Simulation summary

Task: estimate the HSE06+D3(BJ) result for Ga2Tl2Se3Te in No. 160 (+2.4% biaxial strain in the (0001) plane).
Answer: calculated smallest direct gap 0.349 eV, energy relative to the unstrained cell 8.366 meV/atom and mean in-plane stress, positive in tension 1.929 GPa

Task: estimate the DFT (r2SCAN) result for the scandium iridium germanide Sc3IrGe3 in No. 63.
Answer: permittivity at 633 nm (ε1) 4.3 and permittivity at 633 nm (ε2) 15

Q: What does vdW-DF-cx give for the tungsten selenide WSe3 in No. 221 (remark: doubtful)?
A: The lowest optical phonon at the zone centre (negative if imaginary) is -68.14 cm⁻¹.

Task: estimate the DFT (r2SCAN) result for the (01-12) surface of beta-LaSc3(BO3)4 in R32 (ending in half a plane of O over ScB, half a plane of O and O, from the bulk band edges).
Answer: surface ionization energy 6.40 eV

Q: What does DFT (r2SCAN) give for the calcium nickel germanide Ca2Ni2Ge in No. 15?
A: The plasma frequency is 3.11 eV, the rms Fermi velocity is 3.48 ×10⁵ m/s, the resistivity times mean free path is 19.4 ×10⁻¹⁶ Ω m², the lowest plasma frequency is 1.88 eV, the highest plasma frequency is 4.66 eV and the resistivity times mean free path along best axis is 9.48 ×10⁻¹⁶ Ω m².

Task: estimate the DFT (r2SCAN) result for the V-W compound V8W in No. 139.
Answer: states at Fermi level with spin-orbit coupling 1.32 per eV per atom and cohesive energy with spin-orbit coupling 4.98 eV/atom

Q: What does DFT (r2SCAN) give for NaLaC2O6 in No. 26 (remark: signs depend on the cell's orientation)?
A: The Pockels coefficient (r42) is 3.35 pm/V, the Pockels coefficient (r23) is 2.97 pm/V, the Pockels coefficient (r51) is -1.26 pm/V, the Pockels coefficient (r13) is -0.87 pm/V and the Pockels coefficient (r33) is -0.48 pm/V.

Q: What does hybrid DFT (HSE06) give for BiDyO2Cl2 in No. 51?
A: The density is 6.96 g/cm³ and the energy above competing phases is 20 meV/atom.

Q: What does r²SCAN with HSE06 band edges give for V_{C} in LiCa2C3H in No. 127 (site 2d at 0 0.5 0)?
A: The zero phonon line (electron capture at charge +2) is 1.04 eV, the relaxation energy (electron capture at charge +2) is 0.55 eV, the mean phonon energy (electron capture at charge +2) is 106 meV, the lower bound on the Huang Rhys factor (electron capture at charge +2) is 5.2 and the classical barrier to nonradiative capture (electron capture at charge +2) is 0.11 eV.

Task: estimate the DFT-LDA result for Al_{Sn} in a sheet of niobium tin sulfide NbSn2S6 (1 in 8).
Answer: work function 6.37 eV

Task: estimate the r²SCAN+rVV10 result for the magnesium mercury cadmium selenide MgHgCd2Se4 in No. 121 (at 300 K).
Answer: frequency below which heat is carried in 100 nm grains (50%) 37 cm-1 and frequency below which heat is carried in 100 nm grains (90%) 87 cm-1

Q: What does DFT (r2SCAN) give for the potassium technetium nitride K2TcN3 in No. 63?
A: The volume is 20.0 Å³/atom.